Mg3Cu2 (P4132) | r²SCAN | magnetic moment: 0.00 μB/formula unit
Ir5P2ScV (P4/mmm, tetragonal) | GGA-PBEsol (remark: the magnetic order is undecided) | magnetic moment: 0.25 μB/formula unit
MgN2Zr (R-3m, rhombohedral) | r2SCAN+rVV10 | magnetic moment: 0.00 μB/formula unit
O5OsP (C2/c, monoclinic) | r²SCAN | magnetic moment: 0.00 μB/formula unit
Cs2PaUO6 (Fm-3m) | HSE06 | magnetic moment: 1.0 μB/formula unit
CrNaO6V (C2, monoclinic) | r²SCAN | magnetic moment: 0.00 μB/formula unit
As2Se3 (C2, monoclinic) | rev-vdW-DF2 | magnetic moment: 0.00 μB/formula unit
BSnTi3 (Pm-3m, cubic) | GGA-PBE | magnetic moment: 0.00 μB/formula unit
SnNbS3 (P-1) | r2SCAN+rVV10 | magnetic moment: 0.00 μB/formula unit
Mn5Al (P-3m1) | r²SCAN | magnetic moment: 3.6 μB/formula unit
AsMg2N3 (Cc, monoclinic) | HSE06 | magnetic moment: 0.00 μB/formula unit
C3PTh4 (Pm-3m, cubic) | GGA-PBEsol | magnetic moment: 0.00 μB/formula unit
PdTi3Zn2 (Pmmm, orthorhombic) | r²SCAN | magnetic moment: 0.00 μB/formula unit
CuPtS2Sb (Cmc21, orthorhombic) | HSE06+D3 | magnetic moment: 0.00 μB/formula unit
Na-ordered P2-Co2NaO4 | r2SCAN+rVV10 (remark: the magnetic order is undecided) | magnetic moment: 0.00 μB/formula unit
FO4PSr2 (I-42d, tetragonal) | r²SCAN | magnetic moment: 0.00 μB/formula unit
AsBiO4 (I41/amd, tetragonal) | r²SCAN | magnetic moment: 0.00 μB/formula unit
FeCrN2 (I-42d) | r²SCAN | magnetic moment: 2.0 μB/formula unit
Co2FeLa (R-3m, rhombohedral) | HSE06 (remark: other calculations of this phase find no net moment) | magnetic moment: 5.91 μB/formula unit
Cl6InK2Ti (P-1, triclinic) | r2SCAN+U+rVV10 | magnetic moment: 1.0 μB/formula unit
Ge3Ru8Si4Ti (Pm-3m, cubic) | revTPSS | magnetic moment: 0.00 μB/formula unit
EuW18S35 (P3m1) | r2SCAN+rVV10 | magnetic moment: 0.00 μB/formula unit
O2TeTm2 (P-3m1, trigonal) | SCAN+rVV10 (remark: other calculations of this phase find no net moment) | magnetic moment: 3.56 μB/formula unit
CdCuW2O8 (P2) | LDA (remark: another spin order may be lower) | magnetic moment: 1.00 μB/formula unit